DFT results

[r2SCAN meta-GGA] Zn2AuPd (P4/mmm), (1 0 0) surface, outermost layer half a layer of Zn, subsurface PdAu: outward displacement of the outermost Zn atoms relative to the slab centre = -0.33 angstrom
[r2SCAN meta-GGA] AlHo2 (Pnma), (1 0 0) surface, outermost layer Ho, subsurface Ho and Al: outward displacement of the outermost Ho atoms relative to the slab centre = -0.17 angstrom